Computed values

Calculations on La2CoGe3 in No. 69 with DFT-r2SCAN yield a net magnetic moment of 0.00 μB/atom.

With DFT-r2SCAN, we obtain for K2NaGeF8 in No. 2 a volume of 14.4 Å³/atom.